compound & symmetry & case & method & remark & result & lab value \\
\hline
tetragonal PdIn$_4$Ga & I4$_1$/amd, no. 141 & - & r2SCAN & - & average Bader charge of Pd -0.88 e; average Bader charge of In 0.33 e; average Bader charge of Ga -0.42 e & - \\
rhombohedral Hf$_2$V$_3$Cu & R$\bar{3}$m, no. 166 & - & r2SCAN & - & electronic density of states near the Fermi level (within about 0.2 eV) 1.022 states/eV per atom & - \\
α-Bi$_2$O$_3$ & - & uniaxial strain ε = +2% along [100] & evGW0@r²SCAN & - & calculated band gap 3.1 eV & unstrained Bi2O3 (α, monoclinic, P21/c): band gap = 2.85 eV \\
tetragonal Zr$_2$VPd & P4/mmm, no. 123 & - & r2SCAN & - & magnetization M 0.0 μB/atom & - \\
monoclinic Mn$_2$ZrF$_8$ & C2/m, no. 12 & - & r²SCAN+U & - & magnetization M 0.0 μB/atom & - \\
monoclinic Ca$_3$NBr$_3$ & P2$_1$/m, no. 11 & - & r²SCAN+rVV10 & - & energy separation between the two highest valence bands 0.00 eV & - \\
orthorhombic Cu$_2$MoO$_4$ & Fddd, no. 70 & $\mathrm{Zn_{Cu}}$ center, at the chemical potential limit most favorable to the defect & r²SCAN with HSE06 band edges & further charges may be stable & defect formation energy of the +1 charge state for E$_F$ at the valence band edge 0.46 eV; defect formation energy of the 0 charge state for E$_F$ at the valence band edge 2.15 eV; defect formation energy of the -1 charge state for E$_F$ at the valence band edge 3.67 eV & - \\
orthorhombic Zn$_2$I$_3$Br & Pmm2, no. 25 & - & r²SCAN+rVV10 & - & distance to the convex hull 11 meV/atom; E$_{coh}$ per atom 2.28 eV per atom; mass density 4.85 g/cm³; formation energy E$_f$ calculated with spin–orbit coupling (SOC) -0.734 eV per atom & - \\